## Ni(SCN)2 (nickel thiocyanate) (C2/m)
r2SCAN+rVV10 results
net spin moment: 0.00 μB per atom

## Cu5Ni6Nb (P2/m)
r2SCAN results
density of states at the Fermi level: 0.47 per eV per atom

## PbB4O7 (lead tetraborate) (Pmn21), at 600 kelvin
r2SCAN results
intragranular κ_lat along the a axis (grain size 100 nm): 3.6 W/mK
phonon thermal conductivity in the b direction inside one 100 nm grain: 5.0 W/mK
intragrain lattice thermal conductivity along c for a grain size of 100 nm: 4.7 W/mK

## AlZnLa3S7 (P63), (11-20) slab, La termination above S, from the bulk band edges
HSE06 results
CBM depth below vacuum: 1.52 eV